When tetragonal Sc2Zr2Ag [I4/mmm, #139] is calculated with r²SCAN, the unit cell volume (10 atoms) is 221.2 Å³.